DFT results

Q: What does DFT (PBEsol) give for Co3Pd (P-6m2)?
A: The unit-cell volume is 46.37 Å³ and the number of formula units Z is 1.

Task: estimate the PET-OMat-S (machine-learned potential) result for rhombohedral InAl2B2As5 (R3m).
Answer: unit-cell volume (hexagonal axes) 620.8 Å³, number of formula units Z 3 and volume per atom 20.69 Å³

Task: estimate the HSE06 hybrid DFT result for rhombohedral MgPb3SnSe5 (R3m).
Answer: unit-cell volume (hexagonal axes) 815.1 Å³ and number of formula units Z 3

Q: What does r2SCAN meta-GGA give for Rb2NiPbO4 (P2/m)?
A: The unit-cell volume (8 atoms) is 120.0 Å³.

Task: estimate the HSE06 hybrid DFT result for tetragonal Al4NAs2Sb (I-4).
Answer: unit-cell volume (Z = 2) 322.1 Å³

Task: estimate the r2SCAN+U result for orthorhombic Pb2Mn2O5 (Pnma).
Answer: unit-cell volume 482.0 Å³ and number of formula units Z 4

Q: What does HSE06 hybrid DFT give for orthorhombic Bi6Cu3S10I (Pnma)?
A: The unit-cell volume (Z = 4) is 1940 Å³.

Q: What does rev-vdW-DF2 give for CsCl-type RhAl?
A: The unit-cell volume is 26.69 Å³ and the number of atoms in the cell is 2.

Task: estimate the PET-MAD-S 1.6 (machine-learned potential) result for chalcopyrite MgSiN2 (I-42d).
Answer: unit-cell volume 169.0 Å³ and number of formula units Z 4

Q: What does r2SCAN+rVV10 give for orthorhombic MgZn2Te2Se (Cmc2_1)?
A: The unit-cell volume (Z = 4) is 663.1 Å³.

Q: What does rev-vdW-DF2 give for trigonal Hf3PtS8 (P-3m1)?
A: The unit-cell volume (12 atoms) is 253.7 Å³.

Task: estimate the r2SCAN meta-GGA result for orthorhombic CrMo2Ru6Si3 (Immm) (remark: doubtful: it relaxed to a cell whose proportions differ from the given one's by over 8%).
Answer: unit-cell volume (Z = 2) 322.3 Å³

Task: estimate the HSE06 hybrid DFT result for tetragonal Ag6InSb (I4/mmm).
Answer: unit-cell volume 312.9 Å³, number of formula units Z 2 and volume per atom 19.55 Å³

Q: What does MACE-MPA-0 (machine-learned potential) give for hexagonal Ti4SnC2Se (P-6m2)?
A: The unit-cell volume (Z = 1) is 113.7 Å³ and the volume per atom is 14.21 Å³.

Q: What does DFT-LDA give for trigonal SnHf2MoS8 (P3m1)?
A: The unit-cell volume is 236.4 Å³, the number of formula units Z is 1 and the volume per atom is 19.70 Å³.

Task: estimate the PET-MAD-S 1.6 (machine-learned potential) result for cubic LaAu4Pd (F-43m).
Answer: unit-cell volume (Z = 4) 480.9 Å³